Computed values

At the PET-OMat-S (machine-learned potential) level, TiRuPtSi₂ in I4̄m2 shows an enthalpy of formation of -0.63 eV atom⁻¹.

According to PBE, SrCa₃Cu in Cmcm has an enthalpy of formation of -0.05 eV atom⁻¹.

At the LDA level, HfTiC in R3m shows an enthalpy of formation of -0.68 eV atom⁻¹.

According to r2SCAN, Y₃Ni₂PtAl₃ in P6̄2m has an enthalpy of formation of -0.77 eV atom⁻¹.

According to r2SCAN, ZnBrCl in Pna21 has an enthalpy of formation of -1.21 eV atom⁻¹.

At the HSE06 level, NaZnP in P4/nmm shows an enthalpy of formation of -0.49 eV atom⁻¹.

At the r2SCAN level, NaThTeF₃ in P3m1 shows an enthalpy of formation of -3.23 eV atom⁻¹.

According to PBE, Tb4N2Se3 in C2/m has an enthalpy of formation of -1.81 eV atom⁻¹.

At the r2SCAN level, Zr₂PdH₂ in I4/mmm shows an enthalpy of formation of -0.59 eV atom⁻¹.

At the r2SCAN level, LiSiON in Pca2₁ shows an enthalpy of formation of -2.04 eV atom⁻¹.

At the LDA level, GaB₂As₂Sb in I4̄m2 shows an enthalpy of formation of 0.14 eV atom⁻¹.

At the r2SCAN level, Ra₂TiSnO₆ in Fm3̄m shows an enthalpy of formation of -2.82 eV atom⁻¹.

According to PBE, Sc₂HfCo₂ in I4/mmm has an enthalpy of formation of -0.30 eV atom⁻¹.

At the r2SCAN+rVV10 level, Ge2TeSe in R3m shows an enthalpy of formation of -0.10 eV atom⁻¹.

At the HSE06 level, Y₂(C₂O₄)₃ in C2/m shows an enthalpy of formation of -1.84 eV atom⁻¹.

At the HSE06 level, CuBSe₂ in P4̄m2 shows an enthalpy of formation of -0.13 eV atom⁻¹.